DFT results

PET-OMAD-S (machine-learned potential) gives elpasolite InNaCs₂F₆ a volume of the unit cell of 700.4 Å³ and a number of atoms in the cell of 40. rigid-ion Morse (force field) gives rhombohedral ordered Ba₀.₅Sr₀.₅TiO₃ (space group R3m) (remark: doubtful: this method may have relaxed the cell to another structure than the given one) a cell volume V (hexagonal axes) of 373.9 Å³ and a number of atoms in the cell of 30. DFT-PBEsol predicts that rhombohedral ordered Mg₀.₂₅Cd₀.₅Zn₀.₂₅Te (space group R3m) has a conventional cell volume (hexagonal axes) of 777.0 Å³ and a number of atoms in the cell of 24. r2SCAN+rVV10 gives orthorhombic C₄H₉NO₃ (space group P2₁2₁2₁) a unit cell volume of 513.4 Å³, a number of atoms in the cell of 68 and a volume per atom of 7.550 Å³. EAM (force field) predicts that monoclinic CuAl (space group C2/m) (remark: doubtful: it relaxed to a cell whose proportions differ from the given one's by over 8%) has a volume of the unit cell of 103.8 Å³ and a number of formula units Z of 4. BEEF-vdW predicts that Bi4SSeTe4 (space group Pm) has a unit cell volume of 348.7 Å³ and a number of formula units Z of 1. DFT-PBEsol gives RbFeZr2O6 (space group Amm2) (remark: not the ground state) a volume of the unit cell (20 atoms) of 282.2 Å³ and a volume per atom of 14.11 Å³. DFT-r2SCAN predicts that hexagonal CuNiBaSi (space group P6₃mc) has a unit cell volume of 163.4 Å³ and a number of atoms in the cell of 8. DFT-PBE predicts that TiTa2Nb2Ru5 (space group P4/mmm) has a volume of the unit cell (10 atoms) of 157.3 Å³. PET-OMat-S (machine-learned potential) predicts that YNi2Si2 (space group I4/mmm) has a unit cell volume (Z = 2) of 149.3 Å³. DFT-PBE predicts that hexagonal Pb₃Zr₅ (space group P6₃/mcm) has a cell volume (Z = 2) of 381.3 Å³. HSE06+D3(BJ) predicts that monoclinic LiS₈ (space group C2/m) has a unit cell volume of 351.1 Å³ and a number of atoms in the cell of 18. GFN1-xTB (tight binding) predicts that bct Sn (space group I4/mmm) has a unit cell volume (2 atoms) of 39.51 Å³. r2SCAN+rVV10 gives monoclinic C₁₆H₁₀CoN₁₂ (space group C2/m) a unit cell volume (Z = 2) of 870.5 Å³. DFT-PBEsol gives orthorhombic MoYO₃ (space group Pnma) (remark: not the ground state; doubtful) a unit cell volume (20 atoms) of 230.4 Å³. TM predicts that tetragonal ZrTiGe (space group P4/nmm) has a conventional cell volume (6 atoms) of 108.9 Å³.